Computed values

Q: What does HSE06 give for HfVF6 (Fm-3m)?
A: The calculated band gap is 3.8 eV.